We ran a learned potential, harmonic, on a structure that the potential relaxed and DFT didn't on tetragonal Li2HfCl4F2 (I4/mmm) and found that its ω_upper/ω_lower of the lowest phonon gap (MLIP, 1 if none) is 1, its zero-point vibrational energy (ZPVE) from a machine-learning interatomic potential is 42.6 meV per atom and its harmonic lattice entropy at 298 K from ML force field phonons is 281.7 J/(mol K).
We ran a learned potential, harmonic, on a structure that the potential relaxed and DFT didn't on tetragonal LiZnSiPN4 (I-4) (element: N) and found that its ω_upper/ω_lower of the lowest phonon gap (MLIP, 1 if none) is 1.04, its zero-point vibrational energy (ZPVE) from a machine-learning interatomic potential is 102.8 meV per atom, its harmonic lattice entropy at 298 K from ML force field phonons is 89.6 J/(mol K), its nitrogen phonon band centre from a machine-learned interatomic potential is 667 cm^-1 and its √⟨u²⟩ per Cartesian direction for N at T = 298 K (machine-learned force field) is 0.061 Å.